Within HSE06, monoclinic CuAgCdSnS$_{2}$Te$_{2}$ (C2, #5) is found to have a cell volume of 437.5 Å³ and a number of atoms in the cell of 16.
Within MS2, cubic ordered GeTe$_{0.25}$S$_{0.75}$ (Pm$\bar{3}$m, #221) is found to have a cell volume (8 atoms) of 170.9 Å³.
Within r2SCAN, cubic LiMg$_{2}$Ge (Fm$\bar{3}$m, #225) is found to have a cell volume (Z = 4) of 297.8 Å³.
tetragonal lithium aluminum selenide (LiAlSe2) (I-42d, No. 122) was studied in AM05, where its cell volume equals 372.8 Å³ and its number of atoms in the cell equals 16.